HSE06 gives orthorhombic Cu2ZnSiS4 a theoretical direct band gap of 2.72 eV. When Cu2ZnSiS4 (Pmn21) is measured, the smallest direct gap is 3.39 eV (wurtz-stannite, single crystal, E perpendicular to c, extrapolated to 0 K, piezoreflectance).

r2SCAN predicts that OsPS (P21/c) has an electron Fröhlich parameter αe of 0.334, a stabilisation energy of the electron polaron of 16 meV, a conduction-band polaron mass of 1.1 m_0 and a mean longitudinal optical phonon energy of 48 meV.